Computed values

Q: What does r2SCAN+rVV10 with HSE06 band edges give for P42/mnm MoO2 (101) on top of Cm B4C (010) (remark: this method failed a lab check: a barrier's change between two metals on one substrate)?
A: The n-type Schottky barrier is 2.40 eV and the p-type Schottky barrier is 1.38 eV.

Q: What does r2SCAN give for orthorhombic GaPt2Ba [Pmmn]?
A: The abs. cross section per particle volume (small sphere in water, 400–700 nm) is 20 μm²/μm³ and the abs. cross section per particle volume (small sphere in water, 700–1350 nm) is 4.7 μm²/μm³.

Q: What does HSE06 give for cubic Ni3B7O13Cl?
A: The maximum absolute site-projected moment within Ni spheres is 1.73 μ_B.

Task: estimate the r2SCAN result for rhombohedral Al3Pt4Zr [R-3m].
Answer: shortest Pt–Al distance 2.49 angstrom and shortest Zr–Pt distance 2.90 angstrom

Task: estimate the r2SCAN result for orthorhombic Al4Cu2La [Pnma].
Answer: average La Bader charge 1.37 e, average Cu Bader charge -2.29 e and average Al Bader charge 0.80 e

Task: estimate the r2SCAN result for ReGaGe [I4mm].
Answer: average volume per atom 14.4 Å3/atom

Q: What does HSE06 give for tetragonal PbRb2P4O12 [I-4]?
A: The theoretical min. direct gap is 6.81 eV, the theoretical E_gap with SO coupling is 5.62 eV and the theoretical minimum direct band gap with spin-orbit coupling is 5.65 eV.

Q: What does r2SCAN with HSE06 band edges give for the V_Al defect in hexagonal Al3DyC3 [P63/mmc] (site 4f at 1/3 2/3 0.63, in the growth that favours it most) (remark: By its imaginary polar vibration the perfect crystal would distort at 0 K, and these numbers are for the undistorted form)?
A: The formation energy at the VBM for charge state -3 is 5.13 eV.